Simulation summary

## hafnium zirconium vanadium nitride HfZr$_{2}$VN$_{4}$ (No. 187)
GGA-PBEsol results
lowest q = 0 optical phonon frequency ν$_{opt}$ (minus sign if imaginary): 113.4 cm^-1
phonon contribution to the basal-plane electrical resistivity at 300 K: 94.32 micro-ohm cm
phonon contribution to the c-axis resistivity at 300 K: 37.63 micro-ohm cm
λ$_{e}$-ph: 0.600
electron MFP at 300 K: 2.665 nm

## RbBrF$_{2}$ (No. 166)
GGA-PBEsol results
lowest q = 0 optical phonon frequency ν$_{opt}$ (minus sign if imaginary): 64.68 cm^-1
direction-averaged optical dielectric constant: 2.173
static refractive index n(0) averaged over directions: 1.474
signed birefringence (n$_{ε}$ − n$_{ω}$): 0.199

## zirconium palladium antimonide Zr$_{2}$PdSb$_{3}$ (No. 115), biaxial ε$_{∥}$ = -1.5%, (001) plane
HSE results
lowest q = 0 optical phonon frequency ν$_{opt}$ (minus sign if imaginary): 66.98 cm^-1

## B2 PdCu (Pm-3m), -1.5% biaxial strain in the (111) plane, other dimensions held
PET-OMAD-S (machine-learned potential) results
lowest q = 0 optical phonon frequency ν$_{opt}$ (minus sign if imaginary): 225.5 cm^-1

## potassium thallium tantalum selenide K$_{2}$TlTaSe$_{4}$ (No. 121), biaxial ε$_{∥}$ = -2.4%, (001) plane
GGA-PBEsol results
lowest q = 0 optical phonon frequency ν$_{opt}$ (minus sign if imaginary): 41.45 cm^-1
direction-averaged optical dielectric constant: 5.982
static refractive index n(0) averaged over directions: 2.446
signed birefringence (n$_{ε}$ − n$_{ω}$): 0.428

## NaLaOSe (No. 129)
r²SCAN results
lowest q = 0 optical phonon frequency ν$_{opt}$ (minus sign if imaginary): 54.10 cm^-1
direction-averaged optical dielectric constant: 4.870
static refractive index n(0) averaged over directions: 2.207
signed birefringence (n$_{ε}$ − n$_{ω}$): -0.105

## Ta$_{2}$SiGe$_{3}$ (No. 156)
PET-MAD-S 1.6 (machine-learned potential) results
remark: doubtful: it relaxed to a cell whose proportions differ from the given one's by over 8%
lowest q = 0 optical phonon frequency ν$_{opt}$ (minus sign if imaginary): -51.96 cm^-1

## RuGa$_{2}$Al$_{6}$ intermetallic (No. 189)
PET-OMat-S (machine-learned potential) results
lowest q = 0 optical phonon frequency ν$_{opt}$ (minus sign if imaginary): 100.3 cm^-1

## CuTiSn (P63mc)
GGA-PBEsol results
lowest q = 0 optical phonon frequency ν$_{opt}$ (minus sign if imaginary): 75.84 cm^-1

## SnLa$_{2}$N$_{2}$Se$_{2}$ (No. 139)
GGA-PBEsol results
lowest q = 0 optical phonon frequency ν$_{opt}$ (minus sign if imaginary): 68.63 cm^-1

## SrLiNaSiO$_{4}$ (No. 82), biaxial ε$_{∥}$ = -3%, (001) plane
r2SCAN+D4 results
lowest q = 0 optical phonon frequency ν$_{opt}$ (minus sign if imaginary): 143.5 cm^-1
direction-averaged optical dielectric constant: 2.813
static refractive index n(0) averaged over directions: 1.677
signed birefringence (n$_{ε}$ − n$_{ω}$): 0.015

## HfPt$_{2}$Ga intermetallic (No. 194)
HSEsol results
lowest q = 0 optical phonon frequency ν$_{opt}$ (minus sign if imaginary): 65.43 cm^-1

## AgSbF4 (P4/mmm)
GGA-PBEsol results
lowest q = 0 optical phonon frequency ν$_{opt}$ (minus sign if imaginary): -148.7 cm^-1
direction-averaged optical dielectric constant: 3.681
static refractive index n(0) averaged over directions: 1.919
signed birefringence (n$_{ε}$ − n$_{ω}$): -0.067

## SrCaAg$_{2}$ intermetallic (No. 225)
LDA results
lowest q = 0 optical phonon frequency ν$_{opt}$ (minus sign if imaginary): 57.82 cm^-1

## SrZnSn intermetallic (No. 194)
GGA-PBEsol results
lowest q = 0 optical phonon frequency ν$_{opt}$ (minus sign if imaginary): 43.67 cm^-1

## Pt$_{4}$GeSi (No. 123)
MACE-MPA-0 (machine-learned potential) results
lowest q = 0 optical phonon frequency ν$_{opt}$ (minus sign if imaginary): 71.69 cm^-1